Formula & Space group & Theory & Result \\
\hline
SbTe2 & C2/m & HSE06+D3(BJ) & volume of the conventional unit cell (24 atoms) 732.8 Å³; volume per atom 30.53 Å³ \\
CrB-type ThPt & - & GGA-PBEsol & conventional cell volume 191.1 Å³; number of atoms in the cell 8 \\
Ca2AgZn3 & Cm & r²SCAN+rVV10 & volume of the unit cell (Z = 2) 250.2 Å³ \\
full-Heusler TiCo2Sn & - & GGA-PBE & conventional cell volume 225.7 Å³; number of formula units Z 4; volume per atom 14.11 Å³ \\
LaIrGaN & P4/nmm & GGA-PBEsol & unit cell volume (8 atoms) 136.4 Å³ \\
Rb2Cu2TiS4 & P42/mcm & BLYP & cell volume V (18 atoms) 458.8 Å³; volume per atom 25.49 Å³ \\
Ba3SrAu2O & Immm & GGA-PBEsol & unit-cell volume (14 atoms) 429.4 Å³ \\
NaBa3N & P63/mmc & r²SCAN & conventional cell volume 439.4 Å³; number of formula units Z 2; volume per atom 43.94 Å³ \\